First-principles data

MnTl12 (Im-3) was studied in AM05 (remark: another spin order may be lower), where its total spin moment equals 3.86 μB/formula unit. monoclinic InRhVO6 (#6) was studied in r2SCAN (remark: the magnetic order is undecided), where its magnetic moment per formula unit equals 0.53 μB. Within PBEsol, hexagonal NpBr3 (#176) (remark: other calculations of this phase find no net moment) is found to have a net moment of 4.0 μB/formula unit. rhombohedral Mg2Mn2AsBr5 (#166) was studied in r2SCAN+U+rVV10, where its net magnetic moment equals 0.00 μB per formula unit. monoclinic MgNi2O3 (#12) was studied in optPBE-vdW (remark: doubtful; another spin order may be lower), where its magnetic moment equals 2.00 μB per formula unit. Within AM05, Rb2AgNiF6 (Fm-3m) is found to have a total spin moment of 0.99 μB/formula unit. orthorhombic Ho2TeS2 (#71) was studied in r2SCAN+rVV10 (remark: 4f moments left out), where its total magnetization equals 0.00 μB per formula unit. hexagonal SrRu6As4 (#187) was studied in PBE, where its magnetic moment per formula unit equals 0.00 μB. orthorhombic Ag2BeSiO4 (#29) was studied in r2SCAN, where its total magnetic moment equals 0.00 μB per formula unit. Within HSEsol, FeSb2 (I4/mcm) is found to have a total magnetic moment of 2.88 μB/formula unit. NiPdF6 (Fm-3m) was studied in r2SCAN+U, where its net moment equals 0.00 μB/formula unit. Sr3Lu4O9 (P2/m) was studied in r2SCAN0, where its magnetic moment per formula unit equals 0.00 μB. trigonal ZrVSe3Te (#156) was studied in LDA (remark: another spin order may be lower), where its net magnetic moment equals 0.74 μB per formula unit. orthorhombic Cr2Al4O9 (#55) was studied in PBE+U (remark: another spin order may be lower), where its magnetic moment equals 6.0 μB per formula unit. orthorhombic Cu2AuGe (#65) was studied in r2SCAN, where its total spin moment equals 0.00 μB per formula unit. TaCu3 (Pm-3m) was studied in r2SCAN, where its net moment equals 0.00 μB/formula unit. Within r2SCAN+rVV10, Nowotny–Juza LiCdP is found to have a magnetic moment of 0.00 μB per formula unit. monoclinic Ga2N (#8) was studied in r2SCAN, where its total spin moment equals 0.00 μB per formula unit. Within PBEsol, CaMnC2O6 (R-3) (remark: other calculations of this phase find no net moment) is found to have a magnetic moment per formula unit of 5.0 μB. monoclinic Sr2BiSbO6 (#14) was studied in r2SCAN, where its net magnetisation per formula unit equals 0.00 μ_B. Within r2SCAN, orthorhombic Ag2CuF5 (#55) is found to have a total spin moment per formula unit of 2.0 μB. cubic Cs2LiFeCl6 (#225) was studied in PBEsol (remark: not the ground state), where its total magnetic moment equals 5.0 μB per formula unit. monoclinic RePd3 (#12) was studied in r2SCAN+rVV10, where its net magnetic moment equals 0.00 μB per formula unit. Within r2SCAN, orthorhombic CaRhGe2 (#63) is found to have a magnetic moment of 0.00 μB per formula unit. rhombohedral LiAl2NbO6 (#146) was studied in r2SCAN, where its total magnetic moment per formula unit equals 0.00 μB. tetragonal Cu5ScS4 (#111) was studied in r2SCAN, where its net moment per formula unit equals 0.00 μB. Within r2SCAN+rVV10, orthorhombic HgSnGeAs2 (#74) is found to have a total spin moment per formula unit of 0.00 μB. rhombohedral LiGdS2 (#166) was studied in r2SCAN, where its magnetic moment per formula unit equals 0.00 μB. Within PBEsol, tetragonal MgMnNi4Au2N2 (#139) (remark: not the ground state) is found to have a total spin moment of 3.47 μB/formula unit. Within HSEsol, tetragonal Co3Pt5 (#123) (remark: doubtful: the cells may be in different spin or electronic states, so their differences needn't come from the stated change) is found to have a total magnetic moment of 7.91 μB/formula unit. Within r2SCAN, orthorhombic VRhB3 (#63) is found to have a magnetic moment of 0.00 μB/formula unit. Within HSE06, Sr2CdUO6 (P21/c) is found to have a magnetic moment of 0.00 μB per formula unit.